Compound & Symmetry & Functional & Result \\
\hline
SrPd & R$\bar{3}$m, no. 166 & vdW-DF-C09 & unit-cell volume (hexagonal axes) 377.7 Å³; number of formula units Z 6 \\
Co$_{4}$GeSi$_{3}$ & R3, no. 146 & GGA-PBE & volume of the conventional unit cell (hexagonal axes) 271.8 Å³; number of atoms in the cell 24 \\
Cd$_{2}$GaBiO$_{6}$ & R3, no. 146 & vdW-DF2 & cell volume (hexagonal axes) 410.5 Å³; number of formula units Z 3; volume per atom 13.68 Å³ \\
fluorite CdF2 & Fm-3m & GGA-PBE & volume of the conventional unit cell 164.8 Å³; number of atoms in the cell 12 \\
Ca$_{2}$Ag$_{7}$ & Cmcm, no. 63 & r²SCAN & volume of the unit cell 736.2 Å³; number of atoms in the cell 36; volume per atom 20.45 Å³ \\
rock-salt TiN & Fm$\bar{3}$m, no. 225 & GGA-PBE & cell volume (8 atoms) 76.59 Å³ \\
CdZn$_{3}$Te$_{4}$ & Pm, no. 6 & MACE-MPA-0 (machine-learned potential) & conventional cell volume (8 atoms) 252.2 Å³ \\
Hf$_{4}$CrCN$_{4}$ & I4mm, no. 107 & MS0 & unit cell volume (Z = 2) 224.5 Å³ \\
Sr3InRhO6 & R-3c & r²SCAN & cell volume V (hexagonal axes, Z = 6) 918.1 Å³ \\
WMo$_{2}$Pt & P4/mmm, no. 123 & GGA-PBEsol & unit cell volume 60.79 Å³; number of formula units Z 1 \\
Bi2SSe2 & Pnma & HSE & unit cell volume (20 atoms) 561.9 Å³ \\
NbNi$_{4}$ & Imma, no. 74 & GGA-PBEsol & cell volume (20 atoms) 233.2 Å³ \\